DFT results

Crystal & Space group & Method & Remark & Result \\
\hline
monoclinic RbBrF₂ & C2/m, No. 12 & r2SCAN+rVV10 & - & unit cell volume 171.4 Å³; number of formula units Z 2 \\
tetragonal Ga₃PtBa & I4mm, No. 107 & r2SCAN & - & unit-cell volume (Z = 2) 218.3 Å³ \\
monoclinic AlLaSeS & Pm, No. 6 & r2SCAN & - & cell volume V 95.65 Å³; number of formula units Z 1 \\
monoclinic Au₂Mg₃Ge₄ & C2/m, No. 12 & MACE-MPA-0 (machine-learned potential) & - & conventional cell volume (Z = 2) 354.4 Å³ \\
RuPt8 & I4/mmm & PET-OMat-S (machine-learned potential) & - & unit-cell volume (18 atoms) 277.4 Å³ \\
Zr4CuP & I422 & r2SCAN & - & cell volume V 225.6 Å³; number of formula units Z 2 \\
tetragonal AlLu₄Mg₃ & P4/mmm, No. 123 & r2SCAN & - & unit cell volume (Z = 1) 195.8 Å³ \\
cubic Pt₂GeSi & Fm3̄m, No. 225 & MACE-MPA-0 (machine-learned potential) & - & conventional cell volume (16 atoms) 246.0 Å³ \\
tetragonal Ga₄InAs₅ & I4̄, No. 82 & GFN1-xTB (tight binding) & - & cell volume V (20 atoms) 483.8 Å³ \\
tetragonal TlIr₂U₂ & P4/mbm, No. 127 & PET-OMat-S (machine-learned potential) & - & volume of the unit cell 211.2 Å³; number of formula units Z 2; volume per atom 21.12 Å³ \\
Sc2Te2Se & Cc & revTPSS & - & conventional cell volume 561.0 Å³; number of atoms in the cell 20; volume per atom 28.05 Å³ \\
Nb2CrMn & Fm-3m & HSE06 & - & cell volume (Z = 4) 228.3 Å³; volume per atom 14.27 Å³ \\
Mn2OCl2 & I4/mmm & r2SCAN+U+rVV10 & - & volume of the unit cell (Z = 2) 185.2 Å³; volume per atom 18.52 Å³ \\
triclinic AlGa₁₅Cu₁₆Te₁₆S₁₆ & P1, No. 1 & r2SCANh & - & unit cell volume 1445 Å³; number of atoms in the cell 64 \\
tetragonal Sc₅AsSe₄ & I4/m, No. 87 & r2SCAN & - & unit cell volume (20 atoms) 408.4 Å³ \\
C49 titanium disilicide & Cmcm, No. 63 & PBEsol & - & cell volume 166.9 Å³; number of formula units Z 4 \\
monoclinic Sn₂P₃O₁₀ & Cm, No. 8 & PBEsol & - & unit cell volume (30 atoms) 383.4 Å³ \\
orthorhombic WSnCu₆Se₄S₄ & Imm2, No. 44 & PET-MAD-S 1.6 (machine-learned potential) & - & cell volume V 673.3 Å³; number of atoms in the cell 32; volume per atom 21.04 Å³ \\
ScSnSe2I & I-4m2 & PBEsol & - & cell volume V 324.3 Å³; number of atoms in the cell 10; volume per atom 32.43 Å³ \\
triclinic Al₂CdZnI₈ & P1, No. 1 & r2SCAN+D3(BJ)-ATM & - & volume of the unit cell 473.5 Å³; number of formula units Z 1 \\
trigonal ZrSSe & P3̄m1, No. 164 & GFN1-xTB (tight binding) & doubtful: it relaxed to a cell whose proportions differ from the given one's by over 8% & conventional cell volume (Z = 2) 134.9 Å³ \\
trigonal AlGa₂In₃P₆ & P3m1, No. 156 & PET-MAD-S 1.6+D3(BJ) (machine-learned potential) & - & conventional cell volume (12 atoms) 272.0 Å³ \\
rhombohedral Cu₃NaO₂ & R3̄m, No. 166 & PBE & - & cell volume (hexagonal axes, Z = 3) 275.7 Å³; volume per atom 15.32 Å³ \\
tetragonal Zr₂HfSi₃O₁₂ & I4₁/amd, No. 141 & r2SCAN & - & unit cell volume 784.1 Å³; number of formula units Z 4; volume per atom 10.89 Å³ \\
rhombohedral Al₂InScN₄ & R3̄m, No. 166 & SOGGA & - & unit cell volume (hexagonal axes) 240.9 Å³; number of formula units Z 3 \\
monoclinic Sc₂Si₂S₇ & C2/m, No. 12 & r2SCAN & - & cell volume 490.6 Å³; number of formula units Z 2 \\
RbNbOCl4 & C2 & r2SCAN+rVV10 & - & volume of the unit cell (14 atoms) 343.1 Å³; volume per atom 24.51 Å³ \\
cubic Mn₂MoSi & Fm3̄m, No. 225 & PBEsol & - & volume of the conventional unit cell 187.0 Å³; number of formula units Z 4 \\
cubic PtMgY₂ & Fm3̄m, No. 225 & r2SCAN & - & unit cell volume 371.0 Å³; number of formula units Z 4; volume per atom 23.19 Å³ \\
tetragonal Pd₈SeS & P4̄, No. 81 & r2SCAN & - & cell volume (10 atoms) 154.0 Å³; volume per atom 15.40 Å³ \\
tetragonal MgKSb & P4/nmm, No. 129 & PET-OMAD-S (machine-learned potential) & - & volume of the unit cell (6 atoms) 186.4 Å³ \\
rhombohedral Hg₅Se₄Te & R3m, No. 160 & HSE06 & - & cell volume V (hexagonal axes) 918.5 Å³; number of formula units Z 3 \\